Calculated properties

Crystal & Space group & System & Theory & Result \\
\hline
Ge$_7$C & Amm2 & - & DFT-LDA & lowest optical phonon at the zone centre (negative if imaginary) 57.12 cm⁻¹ \\
InCrO$_4$F & C2/m & (001) slab, top layer O, then Cr, from the bulk band edges & HSE06 hybrid DFT & surface ionization energy 9.76 eV \\